Task: estimate the r2SCAN+U+rVV10 result for VBrCl3 [P21/m].
Answer: conventional cell volume 295.8 Å³ and number of formula units Z 2

Q: What does MS0 give for trigonal AlCo2Pb2 [P-3m1, No. 164]?
A: The unit cell volume (Z = 1) is 92.79 Å³ and the volume per atom is 18.56 Å³.

Q: What does r2SCAN give for Remeika phase Pr3Rh4Sn13?
A: The conventional cell volume (40 atoms) is 933.6 Å³ and the volume per atom is 23.34 Å³.

Task: estimate the r2SCAN result for Ca3N2 [P-3m1].
Answer: cell volume V (5 atoms) 86.26 Å³

Q: What does r2SCAN+rVV10 give for triclinic Au2Br6IRb [P1, No. 1]?
A: The volume of the unit cell (Z = 1) is 336.9 Å³.

Task: estimate the mBEEF result for cubic Au4CdSc [F-43m, No. 216].
Answer: cell volume (24 atoms) 448.1 Å³ and volume per atom 18.67 Å³

Task: estimate the PBEsol result for tetragonal AgCuI4Mg [I-4, No. 82].
Answer: unit cell volume 466.6 Å³ and number of formula units Z 2

Task: estimate the HSE12s result for trigonal Ni2Sb2Sr [P-3m1, No. 164].
Answer: cell volume 116.0 Å³ and number of formula units Z 1

Task: estimate the r2SCAN result for rhombohedral CoFe7Rh6 [R-3, No. 148].
Answer: unit-cell volume (hexagonal axes, 42 atoms) 551.9 Å³

Task: estimate the PET-OMat-S (machine-learned potential) result for LiMgAs [F-43m].
Answer: unit cell volume 239.1 Å³, number of formula units Z 4 and volume per atom 19.92 Å³

Q: What does vdW-DF2 give for tetragonal CsKMg2Sb2 [P4mm, No. 99]?
A: The volume of the conventional unit cell (6 atoms) is 224.1 Å³ and the volume per atom is 37.35 Å³.

Task: estimate the MACE-MPA-0 (machine-learned potential) result for tetragonal Cd3GaSr [I4mm, No. 107].
Answer: unit cell volume (10 atoms) 260.1 Å³ and volume per atom 26.01 Å³

Q: What does r2SCAN give for tetragonal FeIr2Mn6Os [I41md, No. 109]?
A: The volume of the unit cell (40 atoms) is 544.0 Å³ and the volume per atom is 13.60 Å³.

Q: What does PBEsol+D3 give for CO2-III?
A: The volume of the conventional unit cell (12 atoms) is 157.5 Å³.

Q: What does HSE06 give for hexagonal K2O9Si4 [P63/m, No. 176]?
A: The unit cell volume (Z = 2) is 363.9 Å³.

Q: What does PBEsol give for monoclinic AgHg2InS3Se [Cm, No. 8]?
A: The unit cell volume is 406.3 Å³, the number of atoms in the cell is 16 and the volume per atom is 25.40 Å³.

Q: What does r2SCAN+rVV10 give for tetragonal LiN2P [I-42d, No. 122]?
A: The unit cell volume is 147.7 Å³ and the number of formula units Z is 4.

Task: estimate the r2SCAN result for trigonal MgS3Sr2 [P-3m1, No. 164].
Answer: cell volume V (6 atoms) 144.1 Å³

Q: What does MACE-MPA-0 (machine-learned potential) give for orthorhombic MoNiPt [Imm2, No. 44]?
A: The unit cell volume is 84.12 Å³ and the number of atoms in the cell is 6.

Task: estimate the PBE result for rhombohedral Bi2ScU [R-3m, No. 166].
Answer: cell volume (hexagonal axes) 357.4 Å³ and number of formula units Z 3

Task: estimate the r2SCAN+rVV10 result for Cs4BiCl [I41/amd].
Answer: unit cell volume 1309 Å³ and number of formula units Z 4

Task: estimate the BEEF-vdW result for monoclinic O4PbSi [P2/c, No. 13].
Answer: volume of the unit cell 131.8 Å³ and number of atoms in the cell 12

Task: estimate the PBEsol result for tetragonal GaInScZr [P4mm, No. 99].
Answer: unit cell volume 78.75 Å³ and number of formula units Z 1

Task: estimate the r2SCAN result for Ba3GeO [Pnma].
Answer: unit cell volume 621.0 Å³ and number of atoms in the cell 20

Task: estimate the r2SCAN+rVV10 result for rhombohedral AsHSr [R3m, No. 160].
Answer: volume of the conventional unit cell (hexagonal axes, 9 atoms) 198.6 Å³

Task: estimate the PBEsol result for tetragonal MgSc2Si2 [P4/mbm, No. 127].
Answer: volume of the conventional unit cell 181.8 Å³ and number of atoms in the cell 10

Q: What does mBEEF give for orthorhombic Si2V [Fddd, No. 70]?
A: The cell volume is 297.5 Å³ and the number of formula units Z is 8.

Task: estimate the r2SCAN+D4 result for orthorhombic HgO4S [Pmn21, No. 31].
Answer: conventional cell volume 152.0 Å³, number of atoms in the cell 12 and volume per atom 12.67 Å³

Q: What does PBE+D3(BJ) give for trigonal Pt2S6Sn [P-31m, No. 162]?
A: The unit cell volume is 181.3 Å³ and the number of formula units Z is 1.

Q: What does r2SCAN give for trigonal Co12Sc8Si3Zn [P-3m1, No. 164]?
A: The conventional cell volume (24 atoms) is 335.8 Å³.

Q: What does GFN1-xTB (tight binding) give for monoclinic GaInN2 [Cm, No. 8]?
A: The cell volume V is 238.9 Å³ and the number of formula units Z is 4.

Q: What does MACE-MPA-0 (machine-learned potential) give for LiTi2PbO6 [C2/c]?
A: The unit-cell volume (Z = 4) is 564.2 Å³.